Simulation summary

potassium chloride (100) deposited on ErNiSb(100) was studied in r2SCAN+rVV10, where its separation work equals 0.717 J/m², its smallest cross-interface atomic separation equals 2.68 Å and its dipole potential step across the interface equals -2.50 eV.

Within r2SCAN+rVV10, calcium fluoride (110) with a calcium(001) overlayer (remark: this method failed a lab check: a work of adhesion's change between two substrates) is found to have an ideal work of separation (W_sep) of 0.48 J/m², a work of adhesion (capped at twice the metal surface energy) of 0.48 J/m² and an equilibrium wetting angle θeq of 97 °.